Q: What does PBEsol+DMFT give for CoGe [P6/mmm]?
A: The γ is 2.126 mJ/(mol K²).

Task: estimate the r2SCAN meta-GGA result for Mg4Rh3Cu [I4/mmm, tetragonal].
Answer: ΔE_hull 2 meV/atom, E_coh per atom 3.80 eV per atom, electronic density of states at the Fermi level N(EF) 0.31 per eV per atom, γ_band 5.76 mJ/(mol K²) and density 6.60 g/cc

Q: What does r2SCAN meta-GGA give for MgSe2 [Pnnm, orthorhombic]?
A: The S_vib(50 K) is 12.0 J/(mol K), the S_vib(100 K) is 36.0 J/(mol K), the S_vib(200 K) is 75.6 J/(mol K), the S_vib(298 K) is 102.9 J/(mol K), the S_vib(600 K) is 153.3 J/(mol K) and the S_vib(1000 K) is 191.1 J/(mol K).

Task: estimate the PET-OMAD-S (machine-learned potential) result for RhAsTe [P213, cubic].
Answer: lowest optical phonon frequency at Γ (imaginary shown as negative) 91.47 cm-1, isotropically averaged linear thermal expansion coefficient (TEC) at 300 K 8.472 ppm/K, thermodynamic Grüneisen parameter γth at 300 K 1.567, isobaric heat capacity at 300 K 71.25 J/(mol K) and S(298.15 K) 95.91 J/(mol K)

Q: What does r2SCAN+rVV10, harmonic give for MgCdSe2 [P-4m2]?
A: The r2SCAN first phonon gap ω_top/ω_bottom (no gap = 1) is 1.31, the phonon zero-point energy computed with the r2SCAN functional is 29.4 meV/atom and the harmonic vibrational entropy at 298 K from r2SCAN is 150.4 J/(mol K).

Q: What does PBEsol+DMFT give for Nb4W2CoNi [R-3m] (+2% biaxial strain in the (0001) plane) (remark: doubtful: differences from other cells or methods may come from unequal k-meshes, smearings or other settings)?
A: The γ is 30.184 mJ/(mol K²).

Q: What does DFT (PBEsol) give for MgTe [F-43m]?
A: The isotropically averaged linear thermal expansion coefficient (TEC) at 300 K is 3.801 ppm/K, the thermodynamic Grüneisen parameter γth at 300 K is 0.357, the isobaric heat capacity at 300 K is 47.02 J/(mol K) and the S(298.15 K) is 77.62 J/(mol K).
In the lab, MgTe (hexagonal, P63mc) shows a standard entropy of 74.5 J/(mol K) (298 K).

Q: What does r2SCAN+U give for CuNiFeF6 [P42nm, tetragonal]?
A: The Cv(50 K) is 32.4 J/(mol K), the Cv(100 K) is 93.6 J/(mol K), the Cv(200 K) is 165.6 J/(mol K), the Cv(298 K) is 193.5 J/(mol K), the Cv(600 K) is 216.0 J/(mol K) and the Cv(1000 K) is 221.4 J/(mol K).

Task: estimate the r2SCAN meta-GGA result for Sc2Pd3In [P-3m1, trigonal].
Answer: ΔE_hull 3 meV/atom, E_coh per atom 4.68 eV per atom, electronic density of states at the Fermi level N(EF) 0.55 per eV per atom, γ_band 7.74 mJ/(mol K²) and density 8.25 g/cc

Q: What does r2SCAN+rVV10 give for Co3AuSb12 [R-3, rhombohedral]?
A: The ΔE_hull is 49 meV/atom, the E_coh per atom is 3.35 eV per atom, the electronic density of states at the Fermi level N(EF) is 0.44 per eV per atom, the γ_band is 16.5 mJ/(mol K²), the density is 7.84 g/cc and the formation energy with SOC is -0.076 eV per atom.

Q: What does PBEsol+DMFT give for Ta8ZrNb [P-1]?
A: The γ is 37.94 mJ/(mol K²).

Q: What does r2SCAN, harmonic give for CsCl-type rubidium fluoride (RbF)?
A: The r2SCAN first phonon gap ω_top/ω_bottom (no gap = 1) is 1, the phonon zero-point energy computed with the r2SCAN functional is 24.0 meV/atom and the harmonic vibrational entropy at 298 K from r2SCAN is 80.2 J/(mol K).
Experimentally, RbF (rock-salt, Fm-3m) has a standard entropy of 75.3 J/(mol K) (298 K).

Task: estimate the r2SCAN meta-GGA result for Cu5Zn8 with Al on 3 of 16 Zn sites.
Answer: relative volume change upon formation from the pure elements -3.73 %, heat of formation (ΔH_form) -0.126 eV/atom and energy relative to the lowest-energy decomposition products 0.016 eV/atom

Task: estimate the r2SCAN meta-GGA result for Zr2NiPdAu2In2 [P-4m2, tetragonal].
Answer: ΔE_hull 74 meV/atom, E_coh per atom 4.50 eV per atom, electronic density of states at the Fermi level N(EF) 0.44 per eV per atom, γ_band 8.32 mJ/(mol K²), density 11.16 g/cc and formation energy with SOC -0.547 eV per atom

Q: What does r2SCAN meta-GGA give for Ca2Au3Ga [Pmm2, orthorhombic]?
A: The ΔE_hull is 17 meV/atom, the E_coh per atom is 3.63 eV per atom, the electronic density of states at the Fermi level N(EF) is 0.52 per eV per atom, the γ_band is 7.32 mJ/(mol K²), the density is 9.21 g/cc and the formation energy with SOC is -0.761 eV per atom.

Task: estimate the PBEsol+DMFT result for NbCo4Ti5 [P4/mmm, tetragonal].
Answer: γ 41.47 mJ/(mol K²)

Task: estimate the r2SCAN meta-GGA result for Sc4MgFe [F-43m].
Answer: ΔE_hull 100 meV/atom, E_coh per atom 3.70 eV per atom, electronic density of states at the Fermi level N(EF) 0.96 per eV per atom, γ_band 13.62 mJ/(mol K²) and density 3.27 g/cc

Q: What does PBEsol+DMFT give for ruthenium dinitride (001) (RuN2) [Pnnm, orthorhombic] (4.0 Å film)?
A: The γ is 5.001 mJ/(mol K²).

Q: What does r2SCAN meta-GGA give for Ba2NiPdN [P4/mmm, tetragonal]?
A: The ΔE_hull is 52 meV/atom, the E_coh per atom is 4.06 eV per atom, the electronic density of states at the Fermi level N(EF) is 0.35 per eV per atom, the γ_band is 4.10 mJ/(mol K²) and the density is 6.56 g/cc.

Q: What does r2SCAN+U+rVV10 give for FeI2F2 [Cmmm, orthorhombic]?
A: The ΔE_hull is 315 meV/atom, the electronic density of states at the Fermi level N(EF) is 0.11 per eV per atom, the γ_band is 1.30 mJ/(mol K²), the density is 5.22 g/cc and the formation energy with SOC is -1.207 eV per atom.

Q: What does PBEsol+DMFT give for Fe4Ti3Si [Im-3m, cubic]?
A: The γ is 3.128 mJ/(mol K²).

Q: What does r2SCAN meta-GGA give for Sr5Mg4In [P4/mmm, tetragonal]?
A: The ΔE_hull is 54 meV/atom, the E_coh per atom is 1.97 eV per atom, the electronic density of states at the Fermi level N(EF) is 0.82 per eV per atom, the γ_band is 19.2 mJ/(mol K²) and the density is 2.99 g/cc.

Task: estimate the r2SCAN+U result for CrOF3 [P41].
Answer: S_vib(50 K) 8.5 J/(mol K), S_vib(100 K) 29.0 J/(mol K), S_vib(200 K) 71.5 J/(mol K), S_vib(298 K) 106.0 J/(mol K), S_vib(600 K) 180.0 J/(mol K) and S_vib(1000 K) 240.5 J/(mol K)

Task: estimate the r2SCAN+rVV10 result for CsReCl6 [R-3].
Answer: ΔE_hull 6 meV/atom, E_coh per atom 3.40 eV per atom, electronic density of states at the Fermi level N(EF) 0.48 per eV per atom, γ_band 9.04 mJ/(mol K²), density 4.09 g/cc and formation energy with SOC -1.312 eV per atom

Task: estimate the r2SCAN meta-GGA result for Sr2Mg6Al3 [P-62m, hexagonal].
Answer: ΔE_hull 101 meV/atom, E_coh per atom 2.28 eV per atom, electronic density of states at the Fermi level N(EF) 0.57 per eV per atom, γ_band 14.9 mJ/(mol K²) and density 2.24 g/cc

Task: estimate the PBEsol+DMFT result for NbZnPt2 [P4/mmm, tetragonal].
Answer: γ 9.596 mJ/(mol K²)

Task: estimate the r2SCAN meta-GGA result for GdNi2Hg [Pmma, orthorhombic].
Answer: ΔE_hull 0.0 meV/atom, E_coh per atom 3.82 eV per atom, electronic density of states at the Fermi level N(EF) 0.66 per eV per atom, γ_band 6.24 mJ/(mol K²), density 11.3 g/cc and formation energy with SOC -0.409 eV per atom

Task: estimate the r2SCAN meta-GGA result for LaCo2Zn [R3m, rhombohedral].
Answer: ΔE_hull 62 meV/atom, E_coh per atom 3.83 eV per atom, electronic density of states at the Fermi level N(EF) 0.55 per eV per atom, γ_band 5.20 mJ/(mol K²) and density 7.07 g/cc

Q: What does r2SCAN meta-GGA give for Mg2MnIn3S8 [C2/m, monoclinic]?
A: The S_vib(50 K) is 39 J/(mol K), the S_vib(100 K) is 125 J/(mol K), the S_vib(200 K) is 290 J/(mol K), the S_vib(298 K) is 410 J/(mol K), the S_vib(600 K) is 641 J/(mol K) and the S_vib(1000 K) is 818 J/(mol K).

Q: What does r2SCAN+rVV10 give for Cs2RbTl2Br7 [I4/mmm, tetragonal]?
A: The ΔE_hull is 52 meV/atom, the E_coh per atom is 2.82 eV per atom, the electronic density of states at the Fermi level N(EF) is 0.19 per eV per atom, the γ_band is 5.3 mJ/(mol K²), the density is 4.63 g/cc and the formation energy with SOC is -1.345 eV per atom.

Q: What does r2SCAN meta-GGA give for Cu8Zn2Al [C2/m]?
A: The ΔE_hull is 7 meV/atom, the E_coh per atom is 3.54 eV per atom, the electronic density of states at the Fermi level N(EF) is 0.27 per eV per atom, the γ_band is 6.9 mJ/(mol K²) and the density is 8.36 g/cc.

Task: estimate the r2SCAN+rVV10 result for NH4AuI3 [P-1, triclinic].
Answer: ΔE_hull 8 meV/atom, E_coh per atom 2.82 eV per atom, electronic density of states at the Fermi level N(EF) 0.07 per eV per atom, γ_band 1.53 mJ/(mol K²), density 5.15 g/cc and formation energy with SOC -0.329 eV per atom